Calculated properties

Compound & Space group & Method & Constant-pressure heat capacity Cp at room temperature computed with the r2SCAN functional [J/(mol K)] \\
\hline
cubic Zn7Mo & Fm-3m, No. 225 & r²SCAN, quasi-harmonic to first order, at constant pressure, with the electrons' part, if any & 198.4 \\